At the PET-OMAD-S (machine-learned potential) level, zinc-blende silver(I) iodide shows a volume of the unit cell of 270.1 Å³ and a number of formula units Z of 4.
At the DFT-PBEsol level, CuRu3 [R-3m, no. 166] shows a unit cell volume (hexagonal axes, 12 atoms) of 156.8 Å³ and a volume per atom of 13.07 Å³.
According to DFT-r2SCAN, V4WCr [Cmmm] has a conventional cell volume (12 atoms) of 163.1 Å³.
According to r2SCAN+rVV10, NaLiMn2N2 [P4mm] has a volume of the conventional unit cell (6 atoms) of 69.60 Å³.